Simulation summary

When C₁₇H₁₁ClO₂ (No. 4) is calculated with r2SCAN+rVV10, the electrons per atom (filled shells, C 2p) is 2.7, the band centre from the valence band top (filled shells, C 2p) is -4.97 eV, the electrons per atom (filled shells, H 1s) is 0.7, the band centre from the valence band top (filled shells, H 1s) is -6.02 eV, the electrons per atom (filled shells, O 2p) is 4.4 and the band centre from the valence band top (filled shells, O 2p) is -4.77 eV.
When ordered Cd₀.₅Zn₀.₅Se₀.₅Te₀.₅ (No. 156) is calculated with PBEsol0+SOC, the theoretical band gap is 1.26 eV.
We ran r²SCAN on Y₂B₃C₂ (No. 65) and found that its wavelength (dip in reflectance) is 500 nm and its reflectance (dip in reflectance) is 29 %.
When BiIn₄Sb₃ (No. 107) (1.5 GPa) is calculated with r²SCAN, the density of states within about 0.2 eV of the Fermi level is 0.271 states/eV per atom.
We ran r²SCAN on GaAuHf₄N₂ (No. 187) and found that its unscreened plasma energy of free electrons is 3.77 eV, its least unscreened plasma energy over polarisations is 2.14 eV, its lowest plasmon is 15.42 eV, its plasmonic quality −ε1/ε2 at 633 nm is 0.08, its sunlight absorbed by an opaque piece is 43 % and its daylight through a 10 nm film is 24 %.
We ran HSE06 on CrRaN₂ (No. 64) and found that its theoretical least direct gap is 0.59 eV.
We ran r2SCAN+U on TiNaF₄ (No. 60) (at a temperature of 300 K) and found that its frequency below which heat is carried (50%) is 63 cm-1 and its frequency below which heat is carried (90%) is 359 cm-1.
We ran r²SCAN on La2Ni4PdSb3 (P-4m2) and found that its permittivity at 633 nm (ε1) is 1.6 and its permittivity at 633 nm (ε2) is 14.
We ran HSE06 on Cl on O's site in amorphous Ta2O5 (remark: this method failed its lab check; a learned potential made the glass; the carrier often lies away from the defect) and found that its standard deviation over sites of the transition level above valence band (0/-1) is 0.38 eV and its standard deviation over sites of the transition level above valence band (+1/-1) is 0.22 eV.
When Ni₃GeS (No. 26) is calculated with r²SCAN, the states at the Fermi level is 0.49 per eV per atom.
When TiSc₂B₅ (No. 63) (spin-orbit: if heavy) is calculated with phonons alone in r2SCAN, at 300 K, the phonon-limited resistivity at 300 K in r2SCAN, with any correction for spin-orbit coupling is 14.10 μΩ cm and the mean free path of electrons at 300 K in r2SCAN, with any correction for spin-orbit coupling is 10.5 nm.
We ran r²SCAN on Ni₂Ag₃O₄ (No. 194) and found that its site moments (Ni) is 0.97 μB.
When brucite MgO₂H₂ (geometry optimized at the r²SCAN+rVV10 level) is calculated with RPA (remark: Reuss's bound; only a stand-in for this quantity), the bulk modulus is 46 GPa. When MgO2H2 (P-3m1) is measured, the bulk modulus is 42 GPa (brucite).
When Nb2FeAl3 (P63/mmc) is calculated with r²SCAN, the colour CIELAB (L*) is 78, the colour CIELAB (a*) is 0.00, the colour CIELAB (b*) is 0.00 and the colour CIELAB (C*) is 1.
We ran r2SCAN+rVV10 on chalcopyrite CuGaTe2 (I-42d) (remark: no self-trapped carrier was found) and found that its hole self-trapping energy is 0.00 eV.
When IrPdSi (Pnma) is calculated with r²SCAN, the volume is 14.1 Å³/atom.